Simulation summary

formula; space group; method; calculated VBM–CBM gap [eV]
Fe4Ni3Pt4; Immm; HSE06 hybrid DFT; 0.00
NiZrO3; R-3; M06-SX; 5.56
Rb5Pu3O12; P-62m; r2SCAN+U; 0.00
C8H6O5Zn; Pca21; r2SCAN+rVV10; 3.88